LiHCO3 (C2), ion: Li, by: vacancy | the learned potential PET-MAD (on structures that it relaxed and DFT didn't) | lithium vacancy migration energy E_m (machine-learning interatomic potential): 0.12 eV